WBO4 [I-4, No. 82] | r²SCAN | unit cell volume: 188.7 Å³ | number of atoms in the cell: 12
RuNaBa2O6 [Fm-3m, No. 225] | SevenNet-0 (machine-learned potential) | cell volume V: 584.4 Å³ | number of formula units Z: 4
SO2 [Pmc21] | PBE+D3(BJ) (remark: doubtful) | unit cell volume: 173.3 Å³ | number of atoms in the cell: 12
Sn2In2Sr [P-3m1, No. 164] | r²SCAN+rVV10 | cell volume: 155.2 Å³ | number of atoms in the cell: 5
ceria (CeO2) [P42/mnm, No. 136] | GGA-PBEsol | cell volume: 92.81 Å³ | number of atoms in the cell: 6 | volume per atom: 15.47 Å³
PdPtGeSi [Pmn21, No. 31] | GGA-PBE | cell volume V: 127.6 Å³ | number of atoms in the cell: 8
TiTa3O8 [Immm] | r²SCAN | unit-cell volume (Z = 2): 277.0 Å³ | volume per atom: 11.54 Å³
Ga4Cu6Sc [P-6m2, No. 187] | r²SCAN | unit cell volume (Z = 1): 156.4 Å³
Zr2La2SiO9 [C2/m, No. 12] | GGA-PBEsol | unit-cell volume: 761.8 Å³ | number of formula units Z: 4
AgZrSc4 [P4/mmm, No. 123] | r²SCAN+SOC | conventional cell volume: 138.5 Å³ | number of atoms in the cell: 6 | volume per atom: 23.08 Å³
TaSiC2 [P3m1, No. 156] | PET-MAD-S 1.6 (machine-learned potential) | unit cell volume: 49.21 Å³ | number of atoms in the cell: 4
K2BaMgP2O8 [P-3m1, No. 164] | HSE06 | cell volume V (Z = 1): 186.3 Å³
InSc3Se6 [I41/amd, No. 141] | r²SCAN+rVV10 | volume of the unit cell: 2073 Å³ | number of atoms in the cell: 80
VMoTa2C4 [Pmm2, No. 25] | optPBE-vdW | unit cell volume: 87.16 Å³ | number of atoms in the cell: 8 | volume per atom: 10.90 Å³
CdMn4S5 [I4/m] | r²SCAN | cell volume (Z = 2): 359.0 Å³
Pd2TaHf3Sb6 [Fmm2, No. 42] | HSE06 | cell volume V (Z = 4): 1032 Å³
Al2AuBaGe [I4mm, No. 107] | OFR2 | volume of the conventional unit cell (10 atoms): 218.7 Å³
samarium monosulfide (SmS) [Fm-3m, No. 225] | r²SCAN | cell volume V: 181.7 Å³ | number of atoms in the cell: 8
Rb2NbBr2I4 [I4/mmm] | r²SCAN | unit cell volume (Z = 2): 712.0 Å³
magnesium molybdate (MgMoO4) [I41/a, No. 88] | PET-MAD-S 1.6 (machine-learned potential) | cell volume: 261.8 Å³ | number of formula units Z: 4
magnesium cyanamide (MgCN2) [Pnma, No. 62] | PET-MAD-S 1.6 (machine-learned potential) | unit cell volume (16 atoms): 169.6 Å³
Gd3Si2 [P4/mbm] | GGA-PBEsol | cell volume (10 atoms): 233.3 Å³
SmPdP [P63/mmc] | r²SCAN | volume of the unit cell (6 atoms): 117.7 Å³
zincblende Si0.5Ge0.5 | optB88-vdW | unit cell volume: 174.9 Å³ | number of atoms in the cell: 8
Nb5Si3C [P63/mcm, No. 193] | GGA-PBE | unit-cell volume: 266.8 Å³ | number of atoms in the cell: 18 | volume per atom: 14.82 Å³
Ga2Mn2Sc2C [C2/m, No. 12] | r²SCAN | cell volume (14 atoms): 218.0 Å³ | volume per atom: 15.57 Å³
MgMo3Te4 [P-1] | r²SCAN | volume of the conventional unit cell (16 atoms): 405.0 Å³ | volume per atom: 25.31 Å³
AlGaZn2Li [I-4m2, No. 119] | AM05 | unit cell volume (Z = 2): 171.7 Å³
LiB3 [I4/mcm, No. 140] | r²SCAN | cell volume (32 atoms): 297.3 Å³
Ac2K3Te4I [P21/m, No. 11] | r²SCAN+rVV10 | volume of the unit cell: 985.6 Å³ | number of formula units Z: 2
W2AcYN6 [C2/c, No. 15] | r²SCAN | unit cell volume: 634.8 Å³ | number of atoms in the cell: 40 | volume per atom: 15.87 Å³
Ni5Pt2Rh [I4/mmm, No. 139] | r²SCAN+rVV10 | conventional cell volume: 195.8 Å³ | number of formula units Z: 2